## ordered CoPSe0.25S0.75 [R3], -1.2% biaxial strain in the (10-10) plane
evGW0@r²SCAN results
theoretical band gap: 1.8 eV

## Hg2NBr [P63/mmc]
r²SCAN+rVV10 results
theoretical band gap: 1.3 eV

## ordered Hg0.25Cd0.75Se [Pmn21]
GW (G₀W₀@r²SCAN) results
theoretical band gap: 1.2 eV

## CdAsBr [P21/m]
r²SCAN+rVV10 results
theoretical band gap: 0.4 eV

## CaO4Rh2 [Pnma]
HSE06 results
theoretical band gap: 2.8 eV

## O3ScY [R3c]
r2SCAN results
theoretical band gap: 5.2 eV
experimental value: O3ScY (phase not stated): band gap 5.8 eV (film, co-sputtered on Ge)

## Al2LaPd3 [P6/mmm]
r2SCAN results
theoretical band gap: 0.0 eV

## B2 AuMg [Pm-3m]
HSE12+SOC results
theoretical band gap: 0.0 eV

## ordered AgBr0.2I0.8 [I4/mmm]
HSE06 results
theoretical band gap: 1.9 eV

## KAgZrSeS2 [P21/m]
r2SCAN results
theoretical band gap: 0.6 eV

## Al2GeN4Zn [Pm]
HSE06@PBE results
theoretical band gap: 3.1 eV

## GaLuPt [Pnma]
r2SCAN results
theoretical band gap: 0.0 eV